According to r2SCAN, Pd7Ga2Sn (I4/mmm) has an unscreened Drude plasma frequency ħω_p of 4.24 eV, a lowest of the three principal unscreened plasma energies of 3.96 eV, a LSPR quality factor −ε′/ε″ (λ = 633 nm) of 0.31, a percentage of solar radiation absorbed by an opaque slab of 36 %, a daylight transmission at 10 nm thickness of 25 % and a bandwidth of hyperbolic dispersion of 0.00 eV.
At the r2SCAN level, orthorhombic Zr$_2$Ir$_5$Si$_3$ (zirconium iridium silicide) (Cmc2$_1$, #36) shows a Zr 4d electron count per atom (filled states) of 3.1, an occupied Zr 4d band center relative to the Fermi level of -3.37 eV, an Ir 5d electron count per atom (filled states) of 8.0, an occupied Ir 5d band center relative to the Fermi level of -3.81 eV, a Si 3p electron count per atom (filled states) of 2.8 and an occupied Si 3p band center relative to the Fermi level of -5.12 eV.
At the r²SCAN+rVV10 level, tetragonal Cu$_4$ZrTe$_4$ (copper zirconium telluride) (I$\bar{4}$2m, #121) (temperature: 300 K) shows a κ$_L$ along a of 3.7 W/m·K, a b-direction phonon thermal conductivity k$_{ph}$ of 3.7 W/m·K and a c-axis phonon thermal conductivity k$_{ph}$ of 2.9 W/m·K.
At the r²SCAN+U level, monoclinic CaLaCoFeO$_6$ (Pc, #7) shows an EFG V$_{zz}$ (Fe) of -0.21 ×10²¹ V/m² and a quadrupole asymmetry parameter for iron of 0.62.